Simulation summary

We ran DFT-PBEsol on CdHgSSe (Ima2, #46) and found that its unit-cell volume is 859.2 Å³, its number of formula units Z is 8 and its volume per atom is 26.85 Å³.

We ran DFT (LDA) on Na2Ga2SeTe3 (C2, #5) and found that its unit-cell volume is 476.1 Å³, its number of atoms in the cell is 16 and its volume per atom is 29.75 Å³.

We ran r2SCAN+rVV10 on ZnGaSnAs3 (Imm2) and found that its unit-cell volume is 290.6 Å³, its number of atoms in the cell is 12 and its volume per atom is 24.22 Å³.

When Hf7Ru (I4/mmm, #139) is calculated with DFT (LDA), the unit-cell volume is 309.9 Å³ and the number of formula units Z is 2.

We ran Stillinger-Weber (force field) on Zn3HgS2Se2 (C2, #5) and found that its unit-cell volume (16 atoms) is 362.4 Å³ and its volume per atom is 22.65 Å³.

When zeta-Ta4C3 (R-3m) is calculated with MACE-MPA-0 (machine-learned potential), the unit-cell volume (hexagonal axes, 21 atoms) is 258.4 Å³.

We ran SevenNet-0+D3(BJ) (machine-learned potential) on NaLaTi2O6 (R3, #146) and found that its unit-cell volume (hexagonal axes) is 347.4 Å³ and its number of atoms in the cell is 30.

When Fe3C (Pnma, #62) is calculated with MACE-MPA-0 (machine-learned potential), the unit-cell volume (Z = 4) is 152.6 Å³.

We ran PET-OMat-S (machine-learned potential) on Al3In2BN6 (P1, #1) and found that its unit-cell volume is 133.5 Å³ and its number of atoms in the cell is 12.

We ran DFT-HSE06 on CaMgZn2In (I-4m2) and found that its unit-cell volume is 227.7 Å³, its number of atoms in the cell is 10 and its volume per atom is 22.77 Å³.

When 2H-WSSe is calculated with DFT (LDA), the unit-cell volume is 109.5 Å³ and the number of atoms in the cell is 6.

We ran DFT-r2SCAN on NaBa2VO5 (Pnma, #62) and found that its unit-cell volume (36 atoms) is 620.3 Å³.

When YSc2S4 (C2/m, #12) is calculated with DFT-r2SCAN, the unit-cell volume is 303.1 Å³ and the number of atoms in the cell is 14.

We ran PET-OMAD-S (machine-learned potential) on CO2 (P6222) and found that its unit-cell volume (9 atoms) is 72.54 Å³ and its volume per atom is 8.060 Å³.

When kullerudite (NiSe2) is calculated with optB88-vdW, the unit-cell volume is 110.0 Å³ and the number of atoms in the cell is 6.

When Na3In2Sn (P2_1/m, #11) is calculated with DFT-r2SCAN, the unit-cell volume is 315.8 Å³ and the number of atoms in the cell is 12.

When BeHgMnTe3 (Imm2, #44) is calculated with DFT-PBEsol (remark: not the ground state), the unit-cell volume is 342.6 Å³, the number of atoms in the cell is 12 and the volume per atom is 28.55 Å³.

When Nb3SnS7Se (P3m1) is calculated with DFT (LDA), the unit-cell volume (12 atoms) is 231.9 Å³ and the volume per atom is 19.32 Å³.

We ran r2SCAN+rVV10 on CuGa2RhS5 (Cm) and found that its unit-cell volume (Z = 10) is 1706 Å³ and its volume per atom is 18.96 Å³.

When Al3PAs2 (Imm2) is calculated with MACE-MPA-0 (machine-learned potential), the unit-cell volume (12 atoms) is 269.1 Å³.

We ran r2SCAN+U on Ca2Ni3Mn2O12 (P-1) and found that its unit-cell volume (Z = 1) is 217.9 Å³.

When VRhNiZn (P4mm, #99) is calculated with DFT-PBEsol, the unit-cell volume is 49.71 Å³ and the number of formula units Z is 1.

When Sr2MgNiIn6 (P-3m1, #164) is calculated with DFT-PBEsol, the unit-cell volume is 256.0 Å³ and the number of atoms in the cell is 10.

When chalcopyrite ZnGeSb2 (I-42d, #122) is calculated with r2SCAN+rVV10, the unit-cell volume (Z = 4) is 448.8 Å³.